Compound; Symmetry; System; Functional; E_form at the VBM (q = 0) [eV]; E_form at the VBM (q = -1) [eV]
CaAs2O6; P-31m; Cl substituting for O, in the growth that favours it most; r²SCAN with HSE06 band edges; 3.78; 8.42